DFT results

When rhombohedral HgK4As2 (R-3m, no. 166) is calculated with r2SCAN+rVV10, the highest phonon frequency is 251 cm-1, the highest longitudinal phonon frequency at gamma is 251 cm-1, the mean phonon frequency is 101 cm-1, the Debye temperature of the mean phonon frequency is 194 K, the widest phonon gap is 51 cm-1 and the zero point energy is 18.8 meV/atom.

When orthorhombic Mg3CaSr4 (Pmmm, no. 47) is calculated with DFT-r2SCAN, the elastic constant (C44) is 2.7 GPa, the elastic constant (C55) is 16.5 GPa and the elastic constant (C66) is 15.4 GPa.

When trigonal Zn7Hf3Sr2 (P-3m1, no. 164) is calculated with r2SCAN+rVV10 (remark: the magnetic order is undecided), the largest atomic moment is 0.07 μB, the magnetisation is 0.01 T and the size of the spin polarisation at Fermi level is 5 %.

We ran r2SCAN+U on orthorhombic FeLaO3 and found that its energy above hull is 0.0 meV/atom and its density is 6.60 g/cm³. In the lab, it shows a density of 6.63 g/cm³ (orthorhombic).

We ran r2SCAN+U on monoclinic CoCa2BaF8 (P2/m, no. 10) and found that its energy above hull is 102 meV/atom and its density is 4.16 g/cm³.

When an Y vacancy defect in yttrium aluminium monoclinic (Al2Y4O9) (site 4e at 0.41 0.63 0.06) is calculated with r2SCAN with HSE06 band edges, the unpaired electrons (charge +2) is 1, the unpaired electrons (charge +1) is 0.00, the unpaired electrons (charge 0) is 1, the unpaired electrons (charge -2) is 1 and the unpaired electrons (charge -3) is 0.00.

We ran r2SCAN+rVV10 on orthorhombic Li2NaI2Br (Cmc2_1, no. 36) and found that its field gradient Vzz (Br) is 1.78 ×10²¹ V/m², its field gradient's asymmetry (Br) is 0.84, its quadrupole coupling size (Br) is 13.3 MHz and its highest NQR line (Br) is 7.39 MHz.

When orthorhombic FeLuC2 (Amm2, no. 38) is calculated with DFT-r2SCAN, the magnetisation is 0.43 T and the spin polarisation at Fermi level is -54 %.